Simulation summary

- Mg3MnO4 (Cmmm), Al substituting for Mn, 1 in 8: r2SCAN+rVV10 (remark: doubtful: the moment doesn't fit the electron count, so bands are partly filled on this k-mesh) total magnetization of the cell 5.349 μ_B, maximum spin magnetic moment on a single atom 4.323 μ_B
- Cu3GaGe (Pmmn): r2SCAN absolute value of eQV_zz/h at the germanium nucleus 44.3 MHz, highest pure quadrupole resonance frequency of germanium 7.33 MHz
- Ba2BiInSe5 (Cmc21): r2SCAN+rVV10 and r2SCAN (remark: signs depend on the cell's orientation) piezoelectric stress coefficient e15 0.30 C/m2, piezoelectric stress coefficient e24 0.14 C/m2, piezoelectric stress coefficient e31 0.09 C/m2, piezoelectric stress coefficient e32 0.37 C/m2, piezoelectric stress coefficient e33 -0.05 C/m2
- HfTi2Al2 (P4/mbm), (100) surface plane, 11.1 Å thick: PBEsol density of electronic states g(E) within roughly 0.2 eV on either side of the Fermi level 1.169 states/eV per atom